First-principles data

## Cr2Tl [I4/mmm, tetragonal]
r2SCAN meta-GGA results
unit cell volume (Z = 2): 89.37 Å³
volume per atom: 14.89 Å³

## MnCu2 [Pnma, orthorhombic]
SevenNet-0 (machine-learned potential) results
remark: doubtful: it relaxed to a cell whose proportions differ from the given one's by over 8%
cell volume V: 152.9 Å³
number of atoms in the cell: 12
volume per atom: 12.74 Å³

## MgPd2Sb [Immm, orthorhombic]
optB86b-vdW results
conventional cell volume: 137.5 Å³
number of formula units Z: 2

## YZrGe [P4/nmm, tetragonal]
HISS+SOC results
unit cell volume: 139.0 Å³
number of atoms in the cell: 6

## Ga4AlN5 [I-4, tetragonal]
PET-OMAD-S (machine-learned potential) results
unit cell volume (20 atoms): 224.0 Å³

## B2 IrAl [Pm-3m]
r2SCAN meta-GGA results
unit cell volume (Z = 1): 26.80 Å³

## KAt [Fm-3m]
PET-MAD-S 1.6 (machine-learned potential) results
conventional cell volume (8 atoms): 400.1 Å³
volume per atom: 50.01 Å³

## HfAu4Zn3 [Cmmm]
r2SCAN meta-GGA results
unit cell volume: 264.8 Å³
number of atoms in the cell: 16
volume per atom: 16.55 Å³

## ZrPtSe4 [P2/c, monoclinic]
PET-MAD-S 1.6+D3(BJ) (machine-learned potential) results
unit cell volume: 282.3 Å³
number of atoms in the cell: 12

## BaCuBi [I41md, tetragonal]
MACE-MPA-0 (machine-learned potential) results
volume of the conventional unit cell (Z = 4): 378.2 Å³

## BeZnGeSiAs4 [I-4, tetragonal]
HSE03 results
cell volume: 332.7 Å³
number of formula units Z: 2

## Pb2ZnSe2Te [I4/mmm, tetragonal]
r2SCAN meta-GGA results
unit cell volume (12 atoms): 331.6 Å³

## CsSrBi [P4/nmm, tetragonal]
HSEsol results
conventional cell volume: 291.6 Å³
number of atoms in the cell: 6

## Si2C3 [Imma, orthorhombic]
r²SCAN+D3(BJ) results
cell volume: 219.0 Å³
number of formula units Z: 4

## Ce(NH2)N [P21/m, monoclinic]
r²SCAN+rVV10 results
unit cell volume (Z = 2): 100.1 Å³
volume per atom: 10.01 Å³

## Hf3B4 [Immm, orthorhombic]
r2SCAN meta-GGA results
cell volume: 162.4 Å³
number of atoms in the cell: 14

## Ba4Ti3O10 [I4/mmm, tetragonal]
r2SCAN meta-GGA results
unit-cell volume (Z = 2): 469.9 Å³

## ScInAl2N4 [R3m, rhombohedral]
GAM results
conventional cell volume (hexagonal axes): 250.5 Å³
number of atoms in the cell: 24
volume per atom: 10.44 Å³

## Nb6AuIn [Pm-3]
r2SCAN meta-GGA results
volume of the unit cell: 145.4 Å³
number of formula units Z: 1
volume per atom: 18.18 Å³

## Al2Ga2S5Se [C2]
HSE06 hybrid DFT results
cell volume V: 363.0 Å³
number of formula units Z: 2
volume per atom: 18.15 Å³

## WAl12 [Im-3, cubic]
PET-OMAD-S (machine-learned potential) results
unit cell volume: 427.9 Å³
number of atoms in the cell: 26

## Ti25N26 [R-3m, rhombohedral]
r2SCAN meta-GGA results
cell volume V (hexagonal axes): 1450 Å³
number of formula units Z: 3

## Ba2TiNbSe6 [P-3m1]
DFT-LDA results
cell volume (10 atoms): 245.3 Å³

## NiFe2O4 [Pmma]
r²SCAN+U results
unit cell volume (Z = 6): 440.2 Å³
volume per atom: 10.48 Å³